crystal; space group; system; method; remark; result
Ga9Zn2Ca3; C2/m; gallium-site mercury (Hg_Ga) (12-fold site), site fraction 1/18; optB88-vdW; doubtful: it includes the strain energy of another functional's geometry; substitution energy 0.09 eV
bixbyite In2O3; -; indium-site zirconium complexed with a vacancy on the indium sublattice (Zr_In–V_In); HSE; "Zr_In–v_In(+2) can rearrange into a lower defect; the host may rearrange around Zr_In–v_In(+2); shallow levels aren't counted"; highest stable charge 2 e
AgRbS3; C2/c; -; HSE; -; calculated band gap 2.35 eV
Sc3Rh2Ag; P4/mmm; (110) surface, 4.5 Å film; r²SCAN+D3(BJ)-ATM; doubtful; density of states within about 0.2 eV of the Fermi level 0.726 states/eV per atom
SnGa2O4; Ama2; -; r²SCAN; -; "vibrational free energy (50 K) 63 meV/atom; vibrational free energy (100 K) 61 meV/atom; vibrational free energy (200 K) 49 meV/atom; vibrational free energy (298 K) 29 meV/atom; vibrational free energy (600 K) -68 meV/atom; vibrational free energy (1000 K) -252 meV/atom"
Ni3Nb2S8; Pbam; -; r²SCAN; -; "elastic constant (C44) 22.2 GPa; elastic constant (C55) 25.8 GPa; elastic constant (C66) 38.6 GPa"
LiCaN; P42/mmc; -; GGA-PBEsol; -; "lowest optical phonon at the zone centre (negative if imaginary) 180.9 cm⁻¹; mean lattice thermal conductivity at 300 K 10.22 W/(m K); lattice thermal conductivity across the c axis at 300 K 11.32 W/(m K); lattice thermal conductivity along the c axis at 300 K 8.027 W/(m K); mean lattice thermal conductivity at 300 K with a single isotope of each element 10.54 W/(m K)"
Mg2CuTeO6; P1; -; r²SCAN; -; "elastic constant (C45) 1.2 GPa; elastic constant (C46) -2.8 GPa; elastic constant (C56) -6.4 GPa"
CaGeP2O8; C2/c; conduction-band electrons; r²SCAN+SOC; -; "Seebeck coefficient at 300 K (doping 1e+18 per cm³) -451 μV/K; Seebeck coefficient at 300 K (doping 1e+19 per cm³) -257 μV/K; Seebeck coefficient at 300 K (doping 1e+20 per cm³) -98 μV/K; Seebeck coefficient at 300 K (doping 1e+21 per cm³) -55 μV/K"
Au2Pt7Sr3; C2/m; neutral platinum antisite on the gold site (Pt_Au), 36-site supercell; GGA-PBEsol; doubtful: it relaxed to a cell whose proportions differ from the given one's by over 8%; density of states within about 0.4 eV of the Fermi level 0.537 states/eV per atom
stannite-type CdCu2SiTe4; -; silicon antisite on the copper site (Si_Cu), at the chemical potential limit most favorable to the defect; r²SCAN+rVV10 with HSE06 band edges; -; "formation energy with Fermi level at valence band top (charge +3) 1.39 eV; formation energy with Fermi level at valence band top (charge +2) 1.56 eV; formation energy with Fermi level at valence band top (charge +1) 1.50 eV; formation energy with Fermi level at valence band top (charge 0) 2.54 eV; formation energy with Fermi level at valence band top (charge -1) 3.83 eV"
Ba3Sc2WO9; P-3m1; -; HSE; -; "electronic permittivity 4.29; refractive index 2.07; birefringence 0.012; reflectance below the gap 0.122; electronic polarisability 26.2 Å³ per formula unit"
Cu2MgSiSe4; I-42m; -; GGA-PBEsol; -; mean electron mass 0.11 electron masses
MgZn3S4; R-3; -; r²SCAN; -; "density 3.84 g/cm³; energy above competing phases 159 meV/atom; cohesive energy 3.24 eV/atom"
RhCa3O6; R-3; temperature: 300 K; r²SCAN; -; "lattice thermal conductivity (a) 7.3 W/(m K); lattice thermal conductivity (b) 7.3 W/(m K); lattice thermal conductivity (c) 6.5 W/(m K)"
UNa2RbBr6; R3; -; r²SCAN+U; -; site moments (U) 2.79 μB
Zn3AgSc4; R-3m; -; r²SCAN; -; states at the Fermi level 0.71 per eV per atom
Au2ZrHf; Pmmm; -; PET-OMAD-S (machine-learned potential); without LO-TO splitting; top optical phonon 178 cm⁻¹
NaBe2InF8; C2/m; -; r²SCAN; -; mean electron mass 0.89 electron masses
Na3MoO7I; P-1; -; r²SCAN; -; "electrons per atom (filled shells, Mo 4d) 3.4; band centre from the valence band top (filled shells, Mo 4d) -3.57 eV; electrons per atom (filled shells, I 5p) 2.3; band centre from the valence band top (filled shells, I 5p) -4.80 eV; electrons per atom (filled shells, O 2p) 4.9; band centre from the valence band top (filled shells, O 2p) -1.88 eV"
Pt2Rb4S2TeSe; Cm; -; HSE; -; energy of formation -1.00 eV per atom
PbLaSbO6; P312; (11-20)-plane biaxial strain: +1%; SCAN; -; calculated smallest direct gap 2.623 eV
C13H14N2O2S; P21; -; r²SCAN+SOC; -; r2SCAN gap with the coupling 3.41 eV
Sc4Mn2CH; Fd-3m; double counting: fixed, bands: pbesol, kelvin: 600; PBEsol+DMFT at 600 K with a fixed double counting; -; magnetic ions' share of the states at the poorer edge of the gap by DMFT, taken as 0 if there is no gap or a wide band sets it 0.00 %